When trigonal Al2BaSi2O8 [P-3m1, #164] is calculated with HSE06, the calculated band gap is 6.00 eV.
We ran r²SCAN on Mg4RhPd2Ag [R-3m] (+1.5% biaxial strain in the (11-20) plane) and found that its calculated band gap is 0.00 eV.
When Cs2VI3F [Immm] (+2% uniaxial strain along [010]) is calculated with HSE06, the calculated band gap is 2.85 eV.
We ran HSE06 on Y3CuSe6 [P21/m] and found that its calculated band gap is 1.47 eV.
We ran optPBE-vdW on cubic In2La6C [Fm-3m, #225] and found that its calculated band gap is 0.00 eV.
When orthorhombic AgPd14Se [Amm2, #38] is calculated with r²SCAN, the calculated band gap is 0.00 eV.
We ran MN12-SX on rhombohedral GaIn2Sc2N5 [R-3m, #166] and found that its calculated band gap is 2.35 eV.
We ran HSE06 on tetragonal PdRu4Ti5 [P4/mmm, #123] and found that its calculated band gap is 0.00 eV.
When monoclinic BiInSe2 [C2/m, #12] is calculated with SCAN+rVV10, the calculated band gap is 0.00 eV.
When rhombohedral Ba2KRbBr6 [R3, #146] is calculated with HSE06, the calculated band gap is 5.73 eV.
When tetragonal ScCuSrBaO3Te [P4/nmm, #129] is calculated with HSE06, the calculated band gap is 2.36 eV.
We ran r²SCAN on orthorhombic CoZrSc2 [Pnma, #62] and found that its calculated band gap is 0.00 eV.